DFT (PBEsol) run on BaSr₂Ru₃O₉ [P4/mmm] (remark: another spin order may be lower) finished: total spin moment = 4.24 μB/formula unit